{"formula": "CaSr3S3O", "sg": "P4/mmm", "xc": "MACE-MPA-0 (machine-learned potential)", "remark": "doubtful: the cell and its end members may not have kept one structure", "mixing energy relative to Sr3CaO4 and Sr3CaS4 in the Pm-3m structure [meV per atom]": 156.4}
{"formula": "CaSr3SO3", "sg": "Pm-3m", "xc": "r²SCAN", "remark": "doubtful: the cell and its end members may not have kept one structure", "mixing energy relative to Sr3CaO4 and Sr3CaS4 in the Pm-3m structure [meV per atom]": 284.0}